Calculated properties

[r²SCAN] LuAuSi [P-6m2, No. 187]: electronic density of states N(EF) with SO coupling = 0.14 per eV per atom
[r2SCAN with spin–orbit coupling] RbGaSi3O8 [P-1]: valence-band spin-splitting energy = 0.00 meV, spin-splitting coefficient αVB = 0.00 eV Å, conduction-band spin splitting = 0.00 meV, k-linear conduction-band spin-splitting coefficient = 0.00 eV Å
[r2SCAN+rVV10 with HSE06 band edges] film of Sr2Si(100) on SiO2(001) (I-42d): VBO (Sr2Si relative to SiO2) = 6.71 eV, CBO (Sr2Si relative to SiO2) = -0.32 eV
[r2SCAN with spin–orbit coupling] BeGeAsP [Cc, No. 9], CB electrons (remark: The undoped crystal's own electrons and holes change the coefficient by 10 μV/K or more up to 10¹⁸ per cm³ at 900 K, and the second set's often at heavier doping and lower temperature too. Those values hang on the gap, and on giving electrons and holes the same relaxation time. r2SCAN usually makes a gap too narrow. HSE06 gives these bands a gap of 1.33 eV): Seebeck coefficient S at T = 900 K and doping concentration 1e+18 cm⁻³ = -542 uV/K, Seebeck coefficient S at T = 900 K and doping concentration 1e+19 cm⁻³ = -406 uV/K, Seebeck coefficient S at T = 900 K and doping concentration 1e+20 cm⁻³ = -224 uV/K, Seebeck coefficient S at T = 900 K and doping concentration 1e+21 cm⁻³ = -109 uV/K